Simulation summary

the sodium thallium selenide NaTl$_{3}$Se$_{4}$ in Cccm was studied in r2SCAN+rVV10, where its density equals 7.35 g/cm³, its energy above competing phases equals 12 meV/atom and its cohesive energy equals 2.89 eV/atom.

Within r2SCAN, the lithium beryllium silicide Li$_{2}$BeSi in F-43m is found to have a theoretical band gap of 0.53 eV.

PbHCl in P4/nmm was studied in PBEsol, where its lowest optical phonon at the zone centre (negative if imaginary) equals 29.37 cm⁻¹.

the sodium praseodymium nickel oxide NaPrNi$_{2}$O$_{6}$ in R32 was studied in r2SCAN (remark: 4f moments left out), where its net magnetic moment equals 0.00 μB per atom.

Within PBEsol, the scandium gallium nitride Sc$_{3}$GaN$_{4}$ in R-3m is found to have a volume of 10.7 Å³ per atom.

Within r2SCAN+rVV10, HfGeTe4 in Cmc21 is found to have a static dielectric constant of 16.5.

Within r2SCAN, Ge$_{3}$Hg$_{3}$O$_{17}$Si$_{5}$ in P1 is found to have a formation energy of -2.20 eV per atom.

the sodium palladium phosphide NaPd$_{2}$P in R-3m was studied in r2SCAN, where its formation energy equals -0.37 eV per atom.

the titanium niobium aluminum boride Ti$_{2}$NbAlB$_{4}$ in Pmm2 was studied in PBE, where its formation energy equals -0.79 eV per atom.

Within r2SCAN, the bismuth protactinium oxide BiPaO$_{4}$ in R-3m is found to have a volume of 13.8 Å³ per atom.

LiO$_{5}$SiU in Cc was studied in PBEsol+U, of the electrons alone, at long wavelengths, where its refractive index equals 1.885 and its birefringence equals 0.144.

Within r2SCAN, the cesium tin telluride Cs$_{2}$Sn$_{2}$Te$_{3}$ in I2$_{1}$3 is found to have a net magnetic moment of 0.00 μB per atom.